Computed values

[r²SCAN] iron cobalt rhodium silicide Fe3Co2RhSi2 [P-4m2, #115]: mass per unit volume = 8.03 g/cm³, energy relative to competing phases = 20 meV per atom, cohesive energy = 5.20 eV/atom, N(E_F) = 0.18 per eV per atom
[r2SCAN+rVV10] barium lead arsenide BaPb2As2 [P-3m1, #164]: mass per unit volume = 7.14 g/cm³, energy relative to competing phases = 21 meV per atom, cohesive energy = 3.59 eV/atom
[r²SCAN] Fe4NiP [P3m1]: largest site-resolved magnetic moment = 2.95 μ_B, saturation magnetization = 1.89 T, magnitude of the spin polarization at the Fermi level = 48 %, energy by which FM order is favored over the best competing order = 26 meV per magnetic atom
[r²SCAN] gadolinium osmium antimonide GdOs4Sb12 [Im-3, #204]: mass per unit volume = 9.65 g/cm³, energy relative to competing phases = 16 meV per atom, cohesive energy = 4.13 eV/atom, N(E_F) = 0.57 per eV per atom
[r²SCAN] Na-Ag-Bi compound Na5AgBi2 [P-6m2, #187]: magnetic moment per atom = 0.00 μ_B/atom
[DFT-LDA] Ni-Ru-Al compound NiRu2Al3 [P-3m1, #164]: density of states N(E) averaged over approximately E_F ± 0.4 eV = 0.255 states/eV per atom, ΔH_mix relative to RuAl (Pm-3m) and NiAl (Pm-3m) = -57.33 meV per atom
[r²SCAN] copper manganese oxide CuMn4O8 [Cm, #8]: mass per unit volume = 5.13 g/cm³, cohesive energy = 4.88 eV/atom
[r2SCAN+D4] ScCO3(OH) [C2/m, #12]: E_form = -2.15 eV/atom